| Crystal | Symmetry | Functional | Remark | Formation energy [eV per atom] |
|---|---|---|---|---|
| TiAl2 | Pmmn | LDA | doubtful: it includes the strain energy of another functional's geometry | -0.20 |